Calculated properties

At the DFT (r2SCAN) level, a NaPrTiO₄(101) slab (space group P4/nmm, #129) (terminated by O (out of TiO) over Ti (out of TiO) and 2 O) (remark: 4f levels left out) shows a filled surface states above valence top of 0.22 eV, an empty surface states below conduction bottom of 0.24 eV and a tensile surface stress averaged over directions of 1.5 N/m. At the r2SCAN+rVV10 level, C₄H₄ClN₃ (space group Cmce, #64) shows a hole mass (along b) of 1.9 m_e, a hole mass (along c) of 2.1 m_e and a hole mass (along a) of 50 m_e. According to r2SCAN+rVV10, CuGaI₃Br (space group P1, #1) has a nearest neighbours (Ga–Br) of 2.38 Å, a nearest neighbours (Cu–Br) of 2.47 Å and a nearest neighbours (Ga–I) of 2.57 Å. At the r2SCAN with HSE06 band edges level, interstitial H in ceria (ceric oxide) (at the chemical potential limit most favorable to the defect) shows a formation energy with Fermi level at valence band top (charge +1) of -1.20 eV, a formation energy with Fermi level at valence band top (charge 0) of 1.80 eV and a formation energy with Fermi level at valence band top (charge -1) of 5.24 eV.